Task: estimate the PBEsol result for ScGaN2 (R-3m).
Answer: volume of the unit cell (hexagonal axes) 246.7 Å³, number of formula units Z 6 and volume per atom 10.28 Å³

Task: estimate the PET-MAD-S 1.6 (machine-learned potential) result for Pt10InSn (C2/m).
Answer: unit cell volume (Z = 2) 383.7 Å³

Task: estimate the vdW-DF3-opt1 result for NaBeP (P63/mmc).
Answer: volume of the conventional unit cell 101.1 Å³ and number of atoms in the cell 6

Q: What does PBEsol give for V5Fe (Cmmm)?
A: The unit cell volume is 147.1 Å³ and the number of formula units Z is 2.

Task: estimate the r2SCAN+rVV10 result for NiCoMoS4 (P3m1).
Answer: unit cell volume (42 atoms) 659.0 Å³

Q: What does BLYP give for Ga2BAlN3P (Pm)?
A: The cell volume (Z = 1) is 96.86 Å³.

Task: estimate the r²SCAN result for rutile PbO2.
Answer: cell volume (Z = 2) 85.26 Å³ and volume per atom 14.21 Å³

Q: What does revTPSS give for Sc3TiN4 (Cmmm)?
A: The cell volume V is 174.0 Å³ and the number of formula units Z is 2.

Task: estimate the PBEsol result for FeCr2SnO6 (R3).
Answer: volume of the conventional unit cell (hexagonal axes) 311.9 Å³ and number of formula units Z 3

Task: estimate the PET-OMat-S (machine-learned potential) result for ScRhPdCd (F-43m).
Answer: volume of the conventional unit cell 274.6 Å³ and number of atoms in the cell 16

Task: estimate the r²SCAN result for Hf5NiRu4 (P4/mmm).
Answer: unit cell volume 166.8 Å³ and number of formula units Z 1

Q: What does PET-OMat-S (machine-learned potential) give for AgAl4Si (P4/mmm)?
A: The unit cell volume (Z = 1) is 110.9 Å³.

Task: estimate the LDA result for Nb6CN2 (P-31m).
Answer: unit cell volume (Z = 1) 120.5 Å³

Q: What does MACE-MPA-0 (machine-learned potential) give for ScGa2YN4 (Cmmm)?
A: The unit-cell volume is 188.2 Å³, the number of atoms in the cell is 16 and the volume per atom is 11.76 Å³.

Task: estimate the r²SCAN result for TiTc5 (P-62m).
Answer: unit cell volume 87.00 Å³ and number of formula units Z 1

Task: estimate the r2SCAN+rVV10 result for Sn2P2S6 (P-1).
Answer: volume of the conventional unit cell (Z = 1) 242.3 Å³ and volume per atom 24.23 Å³